NiGeO3 in R-3 / HSE / computed minimum direct band gap 4.86 eV
Ba3SrPu2O9 in #12 / HSE / computed bandgap 2.64 eV
SmPdPb in P-62m / r²SCAN / Sm 5d contribution to N(EF) in states per eV per Sm atom 0.50 / Pd 4d contribution to N(EF) in states per eV per Pd atom 0.14 / Pb 6s contribution to N(EF) in states per eV per Pb atom 0.032 / Pb 6p contribution to N(EF) in states per eV per Pb atom 0.33
high-pressure clinoenstatite (MgSiO3) in C2/c, interstitial O / r2SCAN with HSE06 band edges / unpaired electron number in the q = +1 state 1 / unpaired electron number in the q = 0 state 0.00 / unpaired electron number in the q = -1 state 1 / unpaired electron number in the q = -2 state 0.00